First-principles data

Compound & Space group & Method & Remark & K/G & vl [km/s] & Transverse acoustic velocity [km/s] & Mean sound speed [km/s] & Debye characteristic temperature [K] & Glass limit of κ_lat [W m⁻¹ K⁻¹] \\
\hline
CuInSnSe4 & #74 & r2SCAN+rVV10 & - & 2.59 & 4.12 & 2.08 & 2.33 & 241 & 0.56 \\
TiAu3Al2 & #194 & r2SCAN & metallic, and in good metals electrons carry most of the heat & 3.65 & 3.92 & 1.75 & 1.98 & 230 & 0.63 \\
Sc2InSi & #11 & r2SCAN & metallic, and in good metals electrons carry most of the heat & 1.74 & 5.65 & 3.22 & 3.58 & 385 & 0.88 \\
Ca2Al2Se5 & #164 & r2SCAN+rVV10 & - & 1.88 & 4.10 & 2.29 & 2.55 & 257 & 0.55 \\
MgIr4ZnGa2 & #123 & r2SCAN & metallic, and in good metals electrons carry most of the heat & 2.04 & 4.98 & 2.71 & 3.03 & 375 & 1.0 \\
TiV3O8 & #1 & r2SCAN+U & - & 2.77 & 8.00 & 3.95 & 4.43 & 583 & 1.7 \\
SrTiRuP2 & #119 & r2SCAN & metallic, and in good metals electrons carry most of the heat & 2.99 & 4.97 & 2.39 & 2.69 & 299 & 0.76 \\
Ba2SrMg9 & #166 & r2SCAN & metallic, and in good metals electrons carry most of the heat & 2.01 & 4.10 & 2.24 & 2.50 & 237 & 0.48 \\